{"compound": "MgZn3In4As4Se4", "space_group": "R3m", "method": "CAM-B3LYP", "remark": "doubtful: it includes the strain energy of another functional's geometry", "alloy formation enthalpy from the R3m parent compounds ZnInAsSe and MgInAsSe [meV/atom]": 1.726}